Calculated properties

phonons alone in r2SCAN, at 300 K predicts that LiPtH3 (#221) has an electron mean free path λ at room temperature (r2SCAN) of 33.4 nm.